First-principles data

1. monoclinic Ca3CoNb2O9 (P21/c): r2SCAN meta-GGA cell volume (Z = 4) 714.6 Å³
2. cubic perovskite F3MgRb (Pm-3m): PET-MAD-S 1.6+D3(BJ) (machine-learned potential) cell volume 65.82 Å³, number of formula units Z 1, volume per atom 13.16 Å³
3. trigonal CNRuTa (P3m1): r2SCAN meta-GGA cell volume 127.1 Å³, number of formula units Z 3
4. tetragonal SrSnO3 (I4/mcm): PET-OMAD-S (machine-learned potential) cell volume 264.1 Å³, number of formula units Z 4
5. monoclinic BiIr4O12Y (C2/m): HISS cell volume 450.0 Å³, number of formula units Z 2
6. tetragonal Pt8Sn (I4/mmm): SevenNet-l3i5 (machine-learned potential) cell volume 292.5 Å³, number of atoms in the cell 18
7. rhombohedral AsCu5 (R32): SevenNet-l3i5 (machine-learned potential) cell volume (hexagonal axes) 227.8 Å³, number of atoms in the cell 18
8. trigonal BiNb2S4Sn (P-3m1): r2SCAN+rVV10 cell volume (Z = 2) 340.6 Å³